1. Pd9InSb2 (P4/mmm): DFT (r2SCAN) interband contribution to ε2 at 0.5 eV 37, interband contribution to ε2 at 0.75 eV 34, interband contribution to ε2 at 1 eV 47, interband contribution to ε2 at 1.25 eV 50, interband contribution to ε2 at 1.5 eV 45, interband contribution to ε2 at 2 eV 31
2. TiMo (Imma): DFT (r2SCAN) interband contribution to ε2 at 3 eV 21, interband contribution to ε2 at 5 eV 12
3. ErOsB2 (Pnma): DFT (r2SCAN) interband contribution to ε2 at 3 eV 13, interband contribution to ε2 at 5 eV 9.8
4. TmRuGe (Pnma): DFT (r2SCAN) interband contribution to ε2 at 0.5 eV 45, interband contribution to ε2 at 0.75 eV 27, interband contribution to ε2 at 1 eV 22, interband contribution to ε2 at 1.25 eV 26, interband contribution to ε2 at 1.5 eV 21, interband contribution to ε2 at 2 eV 16